At the DFT (r2SCAN) level, Cm2Rh3Cu [R-3m] shows a Cm 6d PDOS at E_F (states/eV/Cm atom) of 0.50, a Cm 5f PDOS at E_F (states/eV/Cm atom) of 0.090, a Fermi-level DOS projected onto Rh 4d orbitals (per eV per Rh atom) of 0.83 and a Fermi-level DOS projected onto Cu 3d orbitals (per eV per Cu atom) of 0.37. At the DFT (r2SCAN) level, AlAg2Mg3Y3 [P-62m] shows a color coordinate L* of 84, a CIELAB a* of 0.00, a CIELAB b* of 3 and a C*_ab of 3. At the PBEsol+SOC level, Gd2RbKSe2S2 [P2/m] ((1,1) superlattice) shows a maximum local spin moment of 6.734 μB and a maximum absolute local orbital moment of 0.034 μB. According to DFT (r2SCAN), LaScAl6 [P-6m2] has a plasma frequency of 3.82 eV, a square root of the mean-square Fermi velocity of 5.27 ×10⁵ m/s, a product of electrical resistivity ρ and carrier mean free path λ of 19.3 ×10⁻¹⁶ Ω m², a minimum plasma frequency of 3.11 eV, a maximum Drude plasma frequency of 4.95 eV and a resistivity scaling figure of merit ρλ for the best axis of 11.8 ×10⁻¹⁶ Ω m². At the DFT (r2SCAN) level, the GaAuZr (0001) surface [P-6m2] shows an E_vac − E_F of 2.90 eV. According to r²SCAN+U, the SnNiNa2O4 (111) surface [P2/m] has a γ_surf of 0.81 J/m^2. At the r²SCAN+rVV10 with HSE06 band edges level, Li on Be's site in alpha-BeCl2 [Ibam] (remark: further charges may be stable) shows a zero-phonon line for electron capture in charge state 0 of 5.19 eV, a relaxation energy E_rel (electron capture, initial charge 0) of 1.78 eV, a free-to-bound emission peak (radiative electron capture, initial q = 0) of 3.40 eV and an emission bandwidth at 300 K for electron capture by a center of charge 0 of 0.77 eV. According to r²SCAN+rVV10, Ta2WTe6 [C2/m] has a G of 24.5 GPa, a Young modulus of 60.9 GPa, a negative ratio of transverse to axial strain of 0.24, a calculated density of 9.13 g/cm^3, a hydrostatic bulk modulus of 32.6 GPa and a universal anisotropy index A^U of 3.3.